Simulation summary

Within r²SCAN, CoY2Ge3 (Cm, No. 8) is found to have a conventional cell volume (Z = 2) of 229.6 Å³ and a volume per atom of 19.13 Å³.

ZnBaI4 (I41/a, No. 88) was studied in r²SCAN+rVV10, where its unit cell volume equals 962.2 Å³, its number of atoms in the cell equals 24 and its volume per atom equals 40.09 Å³.

Within r²SCAN+rVV10, CdCuMg2O4 (Pmm2) is found to have a unit cell volume (Z = 1) of 95.02 Å³.

Within r²SCAN, Cu4ScY3 (Im-3m, No. 229) is found to have a volume of the conventional unit cell of 317.2 Å³ and a number of formula units Z of 2.

RbOH (Cmc21, No. 36) was studied in GGA-PBE, where its unit cell volume equals 200.9 Å³ and its number of formula units Z equals 4.

beta-Mg2Si was studied in PET-OMat-S (machine-learned potential), where its cell volume V (Z = 4) equals 258.0 Å³.

Within GGA-PBEsol, YBa5N6 (C2/m, No. 12) is found to have a volume of the conventional unit cell of 482.8 Å³ and a number of atoms in the cell of 24.

Within r²SCAN, Zr2VN3 (Immm) is found to have a volume of the unit cell of 136.0 Å³ and a number of atoms in the cell of 12.

Within revPBE, rock salt YSb (Fm-3m, No. 225) is found to have a unit cell volume of 243.8 Å³ and a number of formula units Z of 4.

LaLuGeN2O2 (P3m1) was studied in r²SCAN, where its conventional cell volume equals 116.0 Å³ and its number of formula units Z equals 1.

Within rVV10, C6F6 (P21/c, No. 14) is found to have a cell volume of 280.8 Å³ and a number of formula units Z of 2.

Hg2Cd2MgSe5 (R3m, No. 160) was studied in PET-OMat-S+D3(BJ) (machine-learned potential), where its unit cell volume (hexagonal axes) equals 853.1 Å³ and its number of formula units Z equals 3.

Within PET-MAD-S 1.6+D3(BJ) (machine-learned potential), URb2O4 (I4/mmm, No. 139) is found to have a unit cell volume of 259.4 Å³, a number of atoms in the cell of 14 and a volume per atom of 18.53 Å³.

Within SevenNet-l3i5+D3(BJ) (machine-learned potential), Sn4HfSe10 (P-3m1, No. 164) is found to have a unit cell volume of 388.9 Å³, a number of atoms in the cell of 15 and a volume per atom of 25.93 Å³.

K4Sn4As2BiSb (I4mm, No. 107) was studied in PET-MAD-S 1.6 (machine-learned potential), where its unit cell volume equals 852.7 Å³ and its number of atoms in the cell equals 24.

MoSeTe (P-6m2, No. 187) was studied in vdW-DF, where its unit cell volume (6 atoms) equals 158.3 Å³ and its volume per atom equals 26.39 Å³.

Within r²SCAN, La3SiTe6 (P2/m) is found to have a unit cell volume of 801.4 Å³ and a number of atoms in the cell of 20.

Within HSE, Ti3Sm2Na2O10 (I4/mmm, No. 139) is found to have a volume of the conventional unit cell (Z = 2) of 408.7 Å³.

Within AM05, GaZnMg (P63/mmc, No. 194) is found to have a conventional cell volume (6 atoms) of 103.0 Å³.

Within HSE, SnAu8 (I4/mmm, No. 139) is found to have a conventional cell volume (18 atoms) of 326.2 Å³.

Be2BaN2 (I4/mcm, No. 140) was studied in r²SCAN, where its unit cell volume equals 268.8 Å³, its number of formula units Z equals 4 and its volume per atom equals 13.44 Å³.

Within PBE+U, Mn2HgF6 (P42/mnm) is found to have a volume of the conventional unit cell (Z = 2) of 269.1 Å³.

KO3Br (R3m) was studied in LDA, where its unit cell volume (hexagonal axes) equals 227.3 Å³, its number of atoms in the cell equals 15 and its volume per atom equals 15.16 Å³.

K9Y3Si12O32F2 (P-1) was studied in r²SCAN, where its unit-cell volume (58 atoms) equals 873.5 Å³ and its volume per atom equals 15.06 Å³.